First-principles data

When orthorhombic TiGeO$_4$ in Cmmm, #65 is calculated with HSE06, on the structure from r2SCAN, of the electrons alone, at long wavelengths, the HSE06 refractive index is 2.210 and the optical birefringence from the HSE06 hybrid functional is 0.225.